PET-OMat-S (machine-learned potential) predicts that Pd2FeAu (space group #123) has a volume of the conventional unit cell of 60.95 Å³, a number of atoms in the cell of 4 and a volume per atom of 15.24 Å³. HSE06 predicts that ordered PbS0.25Se0.75 (space group #11) has a cell volume of 459.1 Å³ and a number of atoms in the cell of 16. Stillinger-Weber (force field) gives CdZnSe2 (space group P63mc) a conventional cell volume of 200.6 Å³ and a number of atoms in the cell of 8. r2SCAN predicts that ScMg2Ni (space group #47) has a cell volume (16 atoms) of 312.6 Å³. AM05 gives Ga2S3 (space group Imm2) a volume of the conventional unit cell of 219.0 Å³, a number of formula units Z of 2 and a volume per atom of 21.90 Å³. PBE gives CsGaS2-mC16 (space group C2/c) a unit cell volume of 530.2 Å³ and a number of formula units Z of 4. PBE+U gives SrPb2Cr3O9 (space group #42) a cell volume (Z = 8) of 1440 Å³ and a volume per atom of 12.00 Å³. PET-MAD-S 1.6+D3(BJ) (machine-learned potential) gives ordered Hg0.5Zn0.5S0.375Te0.625 (space group #156) a cell volume of 444.9 Å³ and a number of atoms in the cell of 16. r2SCAN+rVV10 gives KTiVO5 (space group P21/c) a unit cell volume (Z = 8) of 853.1 Å³. r2SCAN predicts that Rb2CaBr2I2 (space group #139) has a cell volume V of 593.5 Å³ and a number of formula units Z of 2. PET-OMAD-S (machine-learned potential) predicts that La4RhAg2In (space group R-3m) has a volume of the conventional unit cell (hexagonal axes, Z = 3) of 625.8 Å³. r2SCAN gives Ti2CoPt9 (space group P4/mmm) a volume of the conventional unit cell (Z = 1) of 178.6 Å³. PBE predicts that willemite-II Si3N4 (space group #220) has a conventional cell volume of 273.6 Å³ and a number of formula units Z of 4. r2SCAN gives LaSbO (space group #129) a conventional cell volume of 145.3 Å³ and a number of atoms in the cell of 6. r2SCAN predicts that Mn2Rh3O7(OH) (space group #11) has a unit-cell volume (28 atoms) of 281.4 Å³. PBEsol gives In2AlN2P (space group Cm) a conventional cell volume of 402.2 Å³ and a number of formula units Z of 4. rev-vdW-DF2 gives Mg3B2O2 (space group #166) a unit cell volume (hexagonal axes) of 401.5 Å³ and a number of formula units Z of 6. PBE predicts that α-AlF3 (space group #167) has a unit-cell volume (hexagonal axes, Z = 6) of 278.8 Å³. PBEsol gives Pt5In (space group #12) a unit cell volume of 187.8 Å³ and a number of formula units Z of 2. r2SCAN gives CsLiBe2As2 (space group #164) a unit-cell volume of 123.8 Å³ and a number of formula units Z of 1. r2SCAN predicts that AgInGa5 (space group #123) has a cell volume V of 138.4 Å³ and a number of atoms in the cell of 7. HISS gives Ag2HgSiSe4 (space group #121) a unit cell volume (16 atoms) of 410.6 Å³. HSE06 predicts that ScIrRhAl (space group I-4m2) has a cell volume (8 atoms) of 118.0 Å³. PBEsol gives ordered Hf0.75Zr0.25O2 (space group #121) a unit cell volume of 262.7 Å³ and a number of atoms in the cell of 24. PBE gives InGaS3 (space group #155) a unit-cell volume (hexagonal axes, Z = 6) of 623.5 Å³. PBEsol predicts that TiMoAl (space group #156) has a unit cell volume of 47.22 Å³ and a number of atoms in the cell of 3. MACE-MPA-0 (machine-learned potential) gives PbSi2Ge3 (space group #156) a unit cell volume (Z = 1) of 148.4 Å³. PBEsol gives PbRuAs2 (space group #160) a volume of the conventional unit cell (hexagonal axes) of 298.5 Å³, a number of formula units Z of 3 and a volume per atom of 24.88 Å³. CHGNet 0.3.0 (machine-learned potential) predicts that Cu2O (space group Pn-3m) has a volume of the unit cell (Z = 2) of 78.56 Å³. SevenNet-l3i5 (machine-learned potential) gives ScNbO4 (space group #88) a cell volume (24 atoms) of 272.7 Å³. PBE gives CoNiSi4 (space group #123) a volume of the conventional unit cell (Z = 1) of 77.99 Å³. PBEsol gives CSi3 (space group P-4m2) a conventional cell volume of 58.29 Å³ and a number of formula units Z of 1.